Simulation summary

| compound | space group | system | theory | remark | Seebeck coefficient at 600 K and a carrier concentration of 1e+18 cm⁻³ [uV/K] | Seebeck coefficient at 600 K and a carrier concentration of 1e+19 cm⁻³ [uV/K] | Seebeck coefficient at 600 K and a carrier concentration of 1e+20 cm⁻³ [uV/K] | Seebeck coefficient at 600 K and a carrier concentration of 1e+21 cm⁻³ [uV/K] |
|---|---|---|---|---|---|---|---|---|
| La2 O11 Ti4 | No. 15 | positive charge carriers (holes) | HSE06 + spin-orbit coupling | - | 790 | 591 | 393 | 196 |
| In1 Sb1 Se3 | No. 36 | positive charge carriers (holes) | r2SCAN + spin-orbit coupling | The undoped crystal's own electrons and holes change the coefficient by 10 μV/K or more up to 10¹⁸ per cm³ at 600 K and up to 10¹⁹ at 900 K, and the second set's often at heavier doping and lower temperature too. Those values, of which some even have their sign reversed, hang on the gap, and on giving electrons and holes the same relaxation time. r2SCAN usually makes a gap too narrow. HSE06 gives these bands a gap of 0.58 eV | 278 | 380 | 214 | 79 |